Computed values

r²SCAN+U gives Co$_2$O(SeO$_4$)Cl (No. 11) a calculated minimum direct band gap of 1.05 eV.

strained cells' levels (r²SCAN, without spin-orbit coupling) gives CdZn3S4 (P-43m) a deformation potential E$_{def}$ of the valence band of 1.9 eV.

PBEsol, for the best-conducting or the mean polarisation predicts that the actinium boride AcB$_6$ (No. 221) (wavelength: 555, thickness: 10) has a lowest plasmon energy for the most conductive or the average polarisation of 1.87 eV.

r2SCAN predicts that Ba$_2$AgAu intermetallic (No. 38) has a V/N of 34.9 Å³/atom.

r2SCAN predicts that Li$_2$MgTl intermetallic (No. 225) has a crystal density of 5.35 g/cc, a decomposition energy (negative if stable) of 33 meV atom⁻¹, an E$_{coh}$ of 1.96 eV/atom and a density of states at the Fermi level of 0.29 per eV per atom.

PBE gives the (001) surface of KLiPt3Ga4 (P4/mmm) a work function φ of 2.23 eV.

r2SCAN predicts that Cu$_3$VO$_5$Cl (No. 8) has a calculated bandgap of 0.00 eV.

r2SCAN gives the thallium tungsten molybdenum telluride Tl$_2$W$_3$Mo$_3$Te$_6$ (No. 174) a V/N of 26.9 Å³/atom.

r2SCAN gives the copper zinc sulfide Cu$_3$Zn$_4$S$_6$ (No. 156) a ΔE$_f$ of -0.69 eV/atom.

PBEsol+D3 gives MgO (Fm-3m) a hole effective mass (harmonic mean over directions) of 0.848 m_e.

r2SCAN gives famatinite-type In$_{0.25}$Ga$_{0.75}$P a V/N of 21.5 Å³/atom.

GLLB-SC gives wurtzite magnesium selenide (ε$_{biax}$ = -2% in the (0001) plane) an effective mass of electrons of 0.24 m_e.